Calculated properties

Within derived from AFQMC on cohesion (with the RPA's size correction), BaSn3S4 [Pm, No. 6] is found to have a correlation part of the cohesive energy of 1.81 eV/atom.